r2SCAN + spin-orbit coupling run on Cu₂HgGeTe₃S in Cm (remark: The undoped crystal's own electrons and holes change the coefficient by 10 μV/K or more up to 10²⁰ per cm³ at 300 K, up to 10²⁰ at 600 K and up to 10²⁰ at 900 K, and the second set's often at heavier doping and lower temperature too. Those values, of which some even have their sign reversed, hang on the overlap, and on giving electrons and holes the same relaxation time. r2SCAN can close a real gap. HSE06 gives these bands a gap of 0.27 eV) finished: intrinsic electrical conductivity divided by the relaxation time at room temperature = 4.2 ×10¹⁸ per Ω m s, intrinsic electrical conductivity divided by the relaxation time at 600 K = 5.7 ×10¹⁸ per Ω m s, intrinsic electrical conductivity divided by the relaxation time at 900 K = 8.2 ×10¹⁸ per Ω m s
r2SCAN + spin-orbit coupling run on TlAgS in Pnma (remark: The undoped crystal's own electrons and holes change the coefficient by 10 μV/K or more up to 10¹⁸ per cm³ at 600 K and up to 10¹⁹ at 900 K, and the second set's often at heavier doping and lower temperature too. Those values, of which some even have their sign reversed, hang on the gap, and on giving electrons and holes the same relaxation time. r2SCAN usually makes a gap too narrow. HSE06 gives these bands a gap of 0.98 eV) finished: intrinsic σ/τ along the a axis at room temperature = 1.3e-05 ×10¹⁸ per Ω m s, intrinsic σ/τ along the a axis at 600 K = 0.0085 ×10¹⁸ per Ω m s, intrinsic σ/τ along the a axis at 900 K = 0.10 ×10¹⁸ per Ω m s, intrinsic b-axis conductivity normalised by the relaxation time τ at room temperature = 7.3e-05 ×10¹⁸ per Ω m s, intrinsic b-axis conductivity normalised by the relaxation time τ at 600 K = 0.042 ×10¹⁸ per Ω m s, intrinsic b-axis conductivity normalised by the relaxation time τ at 900 K = 0.45 ×10¹⁸ per Ω m s